According to HSE06, of the electrons alone, at long wavelengths, AgIr3S6 [C2/m] has a Δn of 0.319 and a refr. index of 3.024.